r2SCAN+rVV10 run on SbI5F6 (P-1) finished: cell volume = 926.6 Å³, number of formula units Z = 3
vdW-DF2 run on CoAu2Ni3Si6 (P4mm) finished: cell volume V (12 atoms) = 179.0 Å³